Compound  Space group  Functional  Remark  Result
orthorhombic intermetallic La₂FeSn₄  #38  r2SCAN  -  44 component of the elastic stiffness tensor in Voigt notation 33.8 GPa; 55 component of the elastic stiffness tensor in Voigt notation 34.3 GPa; 66 component of the elastic stiffness tensor in Voigt notation 38.4 GPa
tetragonal intermetallic RuRh₄Al₅  #123  r2SCAN  -  11 component of the elastic stiffness tensor in Voigt notation 375 GPa; 12 component of the elastic stiffness tensor in Voigt notation 140 GPa; 13 component of the elastic stiffness tensor in Voigt notation 132 GPa; 33 component of the elastic stiffness tensor in Voigt notation 389 GPa; 44 component of the elastic stiffness tensor in Voigt notation 122 GPa; 66 component of the elastic stiffness tensor in Voigt notation 128 GPa
monoclinic NiRhSe₄ (nickel rhodium selenide)  #10  r²SCAN+rVV10  -  11 component of the elastic stiffness tensor in Voigt notation 71.4 GPa; 12 component of the elastic stiffness tensor in Voigt notation 31.8 GPa; 13 component of the elastic stiffness tensor in Voigt notation 39.5 GPa; 22 component of the elastic stiffness tensor in Voigt notation 160 GPa; 23 component of the elastic stiffness tensor in Voigt notation 66.1 GPa; 33 component of the elastic stiffness tensor in Voigt notation 150 GPa
MgTi23O40  Cm  r²SCAN+U  -  44 component of the elastic stiffness tensor in Voigt notation 72.6 GPa; 55 component of the elastic stiffness tensor in Voigt notation 55.5 GPa; 66 component of the elastic stiffness tensor in Voigt notation 79.1 GPa; 15 component of the elastic stiffness tensor in Voigt notation 14.5 GPa; 25 component of the elastic stiffness tensor in Voigt notation -8.6 GPa; 35 component of the elastic stiffness tensor in Voigt notation -17.2 GPa
hexagonal LaRh₆Ge₃Sb  #187  r2SCAN  -  11 component of the elastic stiffness tensor in Voigt notation 277 GPa; 12 component of the elastic stiffness tensor in Voigt notation 126 GPa; 13 component of the elastic stiffness tensor in Voigt notation 141 GPa; 33 component of the elastic stiffness tensor in Voigt notation 254 GPa; 44 component of the elastic stiffness tensor in Voigt notation 78.5 GPa
monoclinic VO(AsO₄)  #9  r2SCAN  -  46 component of the elastic stiffness tensor in Voigt notation -7.2 GPa
cubic intermetallic Cu₄InGa  #216  r2SCAN  -  11 component of the elastic stiffness tensor in Voigt notation 177 GPa; 12 component of the elastic stiffness tensor in Voigt notation 95.3 GPa; 44 component of the elastic stiffness tensor in Voigt notation 57.4 GPa
orthorhombic intermetallic SrPt₃Al₅  #63  r2SCAN  -  44 component of the elastic stiffness tensor in Voigt notation 28.8 GPa; 55 component of the elastic stiffness tensor in Voigt notation 45.1 GPa; 66 component of the elastic stiffness tensor in Voigt notation 54.6 GPa
monoclinic intermetallic Ca₃Au₄Sn₂  #12  r2SCAN  -  44 component of the elastic stiffness tensor in Voigt notation 27.7 GPa; 55 component of the elastic stiffness tensor in Voigt notation 31.6 GPa; 66 component of the elastic stiffness tensor in Voigt notation 27.6 GPa; 15 component of the elastic stiffness tensor in Voigt notation -14.7 GPa; 25 component of the elastic stiffness tensor in Voigt notation -18.4 GPa; 35 component of the elastic stiffness tensor in Voigt notation -15.3 GPa
trigonal intermetallic MgNi₂In₂  #164  r2SCAN  -  11 component of the elastic stiffness tensor in Voigt notation 149 GPa; 12 component of the elastic stiffness tensor in Voigt notation 62.6 GPa; 13 component of the elastic stiffness tensor in Voigt notation 60.4 GPa; 33 component of the elastic stiffness tensor in Voigt notation 225 GPa; 44 component of the elastic stiffness tensor in Voigt notation 50.2 GPa; 14 component of the elastic stiffness tensor in Voigt notation -1.6 GPa
tetragonal intermetallic TiPd₂Zn₃  #99  r2SCAN  elastically unstable  11 component of the elastic stiffness tensor in Voigt notation 145 GPa; 12 component of the elastic stiffness tensor in Voigt notation 147 GPa; 13 component of the elastic stiffness tensor in Voigt notation 122 GPa; 33 component of the elastic stiffness tensor in Voigt notation 177 GPa; 44 component of the elastic stiffness tensor in Voigt notation 68.0 GPa; 66 component of the elastic stiffness tensor in Voigt notation 97.5 GPa
hexagonal Co₃GeSi₂  #191  r2SCAN  -  11 component of the elastic stiffness tensor in Voigt notation 377 GPa; 12 component of the elastic stiffness tensor in Voigt notation 131 GPa; 13 component of the elastic stiffness tensor in Voigt notation 89.8 GPa; 33 component of the elastic stiffness tensor in Voigt notation 408 GPa; 44 component of the elastic stiffness tensor in Voigt notation 113 GPa
La8Sn3Sb3  C2  r²SCAN+rVV10  -  44 component of the elastic stiffness tensor in Voigt notation 24.0 GPa; 55 component of the elastic stiffness tensor in Voigt notation 36.1 GPa; 66 component of the elastic stiffness tensor in Voigt notation 23.7 GPa; 15 component of the elastic stiffness tensor in Voigt notation 1.1 GPa; 25 component of the elastic stiffness tensor in Voigt notation 0.8 GPa; 35 component of the elastic stiffness tensor in Voigt notation 1.1 GPa
triclinic intermetallic Zn₂Ga₄Al₅  #2  r2SCAN  -  11 component of the elastic stiffness tensor in Voigt notation 72.6 GPa; 12 component of the elastic stiffness tensor in Voigt notation 64.4 GPa; 13 component of the elastic stiffness tensor in Voigt notation 56.2 GPa; 22 component of the elastic stiffness tensor in Voigt notation 95.2 GPa; 23 component of the elastic stiffness tensor in Voigt notation 68.2 GPa; 33 component of the elastic stiffness tensor in Voigt notation 107 GPa
orthorhombic NbVW₂S₈ (niobium vanadium tungsten sulfide)  #25  r²SCAN+rVV10  -  11 component of the elastic stiffness tensor in Voigt notation 220 GPa; 12 component of the elastic stiffness tensor in Voigt notation 9.1 GPa; 13 component of the elastic stiffness tensor in Voigt notation 55.7 GPa; 22 component of the elastic stiffness tensor in Voigt notation 53.0 GPa; 23 component of the elastic stiffness tensor in Voigt notation 9.6 GPa; 33 component of the elastic stiffness tensor in Voigt notation 215 GPa
orthorhombic BiGe₄Te₅  #71  r²SCAN+rVV10  -  11 component of the elastic stiffness tensor in Voigt notation 89.4 GPa; 12 component of the elastic stiffness tensor in Voigt notation 3.5 GPa; 13 component of the elastic stiffness tensor in Voigt notation 53.6 GPa; 22 component of the elastic stiffness tensor in Voigt notation 143 GPa; 23 component of the elastic stiffness tensor in Voigt notation 20.6 GPa; 33 component of the elastic stiffness tensor in Voigt notation 75.8 GPa
Ba2IrGe2  C2/m  r2SCAN  -  44 component of the elastic stiffness tensor in Voigt notation 15.4 GPa; 55 component of the elastic stiffness tensor in Voigt notation 21.5 GPa; 66 component of the elastic stiffness tensor in Voigt notation 25.2 GPa; 15 component of the elastic stiffness tensor in Voigt notation 8.2 GPa; 25 component of the elastic stiffness tensor in Voigt notation 2.9 GPa; 35 component of the elastic stiffness tensor in Voigt notation -6.5 GPa
triclinic C₇H₆N₆O₆  #2  r²SCAN+rVV10  -  44 component of the elastic stiffness tensor in Voigt notation 10.5 GPa; 55 component of the elastic stiffness tensor in Voigt notation 14.0 GPa; 66 component of the elastic stiffness tensor in Voigt notation 7.2 GPa; 14 component of the elastic stiffness tensor in Voigt notation 2.2 GPa; 15 component of the elastic stiffness tensor in Voigt notation 13.7 GPa; 16 component of the elastic stiffness tensor in Voigt notation 5.1 GPa
monoclinic CuSe₃O₉  #9  r2SCAN  -  44 component of the elastic stiffness tensor in Voigt notation 15.4 GPa; 55 component of the elastic stiffness tensor in Voigt notation 13.5 GPa; 66 component of the elastic stiffness tensor in Voigt notation 14.1 GPa; 15 component of the elastic stiffness tensor in Voigt notation -12.6 GPa; 25 component of the elastic stiffness tensor in Voigt notation 2.9 GPa; 35 component of the elastic stiffness tensor in Voigt notation 0.4 GPa
monoclinic MoO₂(TeO₃)  #14  r²SCAN+rVV10  -  44 component of the elastic stiffness tensor in Voigt notation 4.6 GPa; 55 component of the elastic stiffness tensor in Voigt notation 50.3 GPa; 66 component of the elastic stiffness tensor in Voigt notation 9.1 GPa; 15 component of the elastic stiffness tensor in Voigt notation 0.0 GPa; 25 component of the elastic stiffness tensor in Voigt notation -7.5 GPa; 35 component of the elastic stiffness tensor in Voigt notation 29.2 GPa
HfZrAs2Se2  Imm2  r2SCAN  -  11 component of the elastic stiffness tensor in Voigt notation 166 GPa; 12 component of the elastic stiffness tensor in Voigt notation 35.1 GPa; 13 component of the elastic stiffness tensor in Voigt notation 64.7 GPa; 22 component of the elastic stiffness tensor in Voigt notation 275 GPa; 23 component of the elastic stiffness tensor in Voigt notation 52.6 GPa; 33 component of the elastic stiffness tensor in Voigt notation 182 GPa
monoclinic Ag₂Hg₂Te₃O₁₂  #14  r2SCAN  -  46 component of the elastic stiffness tensor in Voigt notation 4.5 GPa
Na3FeO3  P21/c  r²SCAN+U  -  44 component of the elastic stiffness tensor in Voigt notation 36.8 GPa; 55 component of the elastic stiffness tensor in Voigt notation 32.4 GPa; 66 component of the elastic stiffness tensor in Voigt notation 30.6 GPa; 15 component of the elastic stiffness tensor in Voigt notation -8.0 GPa; 25 component of the elastic stiffness tensor in Voigt notation -0.1 GPa; 35 component of the elastic stiffness tensor in Voigt notation -2.3 GPa
monoclinic C₇H₆CoN₄  #15  r²SCAN+rVV10  -  44 component of the elastic stiffness tensor in Voigt notation 3.7 GPa; 55 component of the elastic stiffness tensor in Voigt notation 10.9 GPa; 66 component of the elastic stiffness tensor in Voigt notation 3.4 GPa; 15 component of the elastic stiffness tensor in Voigt notation 4.8 GPa; 25 component of the elastic stiffness tensor in Voigt notation 4.5 GPa; 35 component of the elastic stiffness tensor in Voigt notation 0.2 GPa
monoclinic Sr₂PtAs₂ (strontium platinum arsenide)  #12  r²SCAN+rVV10  -  46 component of the elastic stiffness tensor in Voigt notation -1.6 GPa
triclinic C₁₂H₉ClN₂O₄  #2  r²SCAN+rVV10  -  45 component of the elastic stiffness tensor in Voigt notation -1.0 GPa; 46 component of the elastic stiffness tensor in Voigt notation -2.2 GPa; 56 component of the elastic stiffness tensor in Voigt notation -1.8 GPa
tetragonal intermetallic ScTiSn  #129  r2SCAN  -  11 component of the elastic stiffness tensor in Voigt notation 117 GPa; 12 component of the elastic stiffness tensor in Voigt notation 92.8 GPa; 13 component of the elastic stiffness tensor in Voigt notation 45.8 GPa; 33 component of the elastic stiffness tensor in Voigt notation 186 GPa; 44 component of the elastic stiffness tensor in Voigt notation 43.8 GPa; 66 component of the elastic stiffness tensor in Voigt notation 90.3 GPa
tetragonal Y₆C₂Bi₃  #139  r²SCAN+rVV10  -  11 component of the elastic stiffness tensor in Voigt notation 126 GPa; 12 component of the elastic stiffness tensor in Voigt notation 52.6 GPa; 13 component of the elastic stiffness tensor in Voigt notation 34.6 GPa; 33 component of the elastic stiffness tensor in Voigt notation 118 GPa; 44 component of the elastic stiffness tensor in Voigt notation 28.8 GPa; 66 component of the elastic stiffness tensor in Voigt notation 58.2 GPa
orthorhombic Cs₂AuH (cesium gold hydride)  #63  r²SCAN+rVV10  -  11 component of the elastic stiffness tensor in Voigt notation 16.9 GPa; 12 component of the elastic stiffness tensor in Voigt notation 8.0 GPa; 13 component of the elastic stiffness tensor in Voigt notation 9.8 GPa; 22 component of the elastic stiffness tensor in Voigt notation 27.0 GPa; 23 component of the elastic stiffness tensor in Voigt notation 7.4 GPa; 33 component of the elastic stiffness tensor in Voigt notation 21.2 GPa
Cs2Li2TiO4  P-1  r2SCAN  -  45 component of the elastic stiffness tensor in Voigt notation -1.6 GPa; 46 component of the elastic stiffness tensor in Voigt notation 0.8 GPa; 56 component of the elastic stiffness tensor in Voigt notation -5.7 GPa
triclinic Yb(H₂SO₄)₂(HSO₄)₂  #2  r²SCAN+rVV10  -  11 component of the elastic stiffness tensor in Voigt notation 24.4 GPa; 12 component of the elastic stiffness tensor in Voigt notation 23.7 GPa; 13 component of the elastic stiffness tensor in Voigt notation 10.4 GPa; 22 component of the elastic stiffness tensor in Voigt notation 57.1 GPa; 23 component of the elastic stiffness tensor in Voigt notation 12.5 GPa; 33 component of the elastic stiffness tensor in Voigt notation 21.8 GPa
monoclinic RhGeS₃  #11  r²SCAN+rVV10  -  46 component of the elastic stiffness tensor in Voigt notation 2.8 GPa